Within r²SCAN+rVV10, hafnium monosilicide (210) (Pnma) on top of carbon(100) (Fd-3m) (remark: this method failed a lab check: work of separation) is found to have an interfacial work of separation of 3.07 J/m^2.
Within r²SCAN+rVV10, Ge<sub>2</sub>As<sub>2</sub>Te<sub>5</sub>(0001) (P-3m1) on top of SrCuAs(0001) (P6<sub>3</sub>/mmc) is found to have an interfacial work of separation of 0.977 J/m^2 and a shortest interatomic distance across the interface of 3.34 Å.
Within r²SCAN+rVV10, silicon(110) (Fd-3m) on top of yttrium orthosilicate (20-1) (C2/c) is found to have an interfacial work of separation of 1.47 J/m^2, a shortest interatomic distance across the interface of 1.67 Å and an interface dipole potential step ΔV of 2.32 eV.
CdZnTe<sub>2</sub>(112) (P-4m2) [zincblende (110)] on top of silver aluminum telluride (110) (I-42d), coincidence cell 2 was studied in r²SCAN+rVV10, where its interfacial work of separation equals 0.79 J/m^2, its shortest interatomic distance across the interface equals 2.61 Å and its interfacial dipole shift equals -0.11 eV.